DFT results

compound & symmetry & method & result \\
\hline
Mg3FeAl8Si10O36 & C2 & r2SCAN+U & net magnetization 0.060 T \\
MnRu3 & P6_3/mmc & r2SCAN meta-GGA & net magnetization 0.25 T; spin polarization at EF 4 % \\
MnAu2Zn8 & Immm & r2SCAN meta-GGA & net magnetization 0.24 T; spin polarization at EF -14 % \\
Y8GaSn2 & C2/m & r2SCAN meta-GGA & net magnetization 0.020 T; spin polarization at EF 5 % \\
Ce2BiN & P4/nmm & r2SCAN+rVV10 & net magnetization 0.22 T; spin polarization at EF 85 % \\
Fe5Sn & P-3m1 & r2SCAN meta-GGA & net magnetization 1.93 T; spin polarization at EF -36 % \\
CuTa2(P2O7)3 & P21/c & r2SCAN+U & net magnetization 0.030 T \\
YbPuRu2 & R-3m & r2SCAN meta-GGA & net magnetization 0.48 T; spin polarization at EF 68 % \\
Pd2RhO6 & P4_2/mnm & r2SCAN meta-GGA & net magnetization 0.20 T; spin polarization at EF -44 % \\
Ac3Zn2MnO9 & P-3m1 & r2SCAN+U & net magnetization 0.25 T; spin polarization at EF -100 % \\
Li2PbPaBr8 & P-1 & r2SCAN+rVV10 & net magnetization 0.030 T \\
CrV(P2O7)2 & P1 & r2SCAN+U & net magnetization 0.14 T \\
Cs2NiBr5 & I4mm & r2SCAN+U+rVV10 & net magnetization 0.041 T \\
Y3Rh4Sn & R-3m & r2SCAN meta-GGA & net magnetization 0.037 T; spin polarization at EF 9 % \\
Ti2Cr3Co & R-3m & r2SCAN meta-GGA & net magnetization 0.27 T; spin polarization at EF 6 % \\
C12H14CoF2N2O8 & C2/m & r2SCAN+rVV10 & net magnetization 0.098 T \\
UTa2OS6Cl6 & P-1 & r2SCAN+rVV10 & net magnetization 0.058 T \\
YbYGe2O7 & C2 & r2SCAN meta-GGA & net magnetization 0.076 T \\
La2Y3Ge4 & P2_1/c & r2SCAN meta-GGA & net magnetization 0.020 T; spin polarization at EF -31 % \\
Rb3Sr3IrO8 & R-3m & r2SCAN meta-GGA & net magnetization 0.080 T; spin polarization at EF 100 % \\
NaPuSeS & R3m & r2SCAN meta-GGA & net magnetization 0.57 T \\
CrTa2F12 & P-1 & r2SCAN+U+rVV10 & net magnetization 0.23 T \\
Sr8Ga2Al & C2/m & r2SCAN meta-GGA & net magnetization 0.027 T; spin polarization at EF 95 % \\
VFe4Ga & Cmmm & r2SCAN meta-GGA & net magnetization 1.30 T; spin polarization at EF -12 % \\
Cs2NaPuBr5 & Cmc2_1 & r2SCAN+U & net magnetization 0.20 T \\
CrNi2Rh & P4/mmm & r2SCAN meta-GGA & net magnetization 0.32 T; spin polarization at EF 82 % \\
Pa4PuO10 & R-3m & r2SCAN meta-GGA & net magnetization 0.46 T; spin polarization at EF 93 % \\
CeAc3O6 & R-3 & r2SCAN+U & net magnetization 0.059 T \\
Rb2UOCl5 & I4mm & r2SCAN+U & net magnetization 0.043 T \\
C20H20CuN10O8 & P-1 & r2SCAN+rVV10 & net magnetization 0.021 T \\
Na2LiPuBr6 & R3 & r2SCAN+U & net magnetization 0.19 T \\
YMg30MnO32 & P4/mmm & r2SCAN+U & net magnetization 0.087 T; spin polarization at EF -79 % \\